crystal & symmetry & theory & Fermi-level density of states g(E$_F$) in the presence of SOC [per eV per atom] & SOC-corrected cohesive energy [eV per atom] \\
\hline
ordered TiTa$_{0.5}$Nb$_{0.5}$ & Cmcm & r²SCAN & 1.26 & 5.74 \\